Computed values

Within r²SCAN+U+rVV10, LiAg₈Ti₄Cl₂₄ [C2/m] is found to have a density of 3.69 g/cm^3 and a decomposition energy ΔE_d (compound minus competing phases) of 28 meV per atom.